DFT results

monoclinic TlLiCd$_3$O$_4$ (space group Cm) by DFT (r2SCAN) => unit cell volume (18 atoms) 273.5 Å³
cubic Sr$_6$Si$_2$ON (space group Fm$\bar{3}$m) by r2SCAN+rVV10 => unit cell volume 1038 Å³, number of formula units Z 4, volume per atom 25.96 Å³
CaAgP (space group P-62m) by DFT (LDA) => unit cell volume 167.7 Å³, number of atoms in the cell 9
rhombohedral YCuOS (space group R$\bar{3}$m) by r2SCAN50 => unit cell volume (hexagonal axes) 369.3 Å³, number of formula units Z 6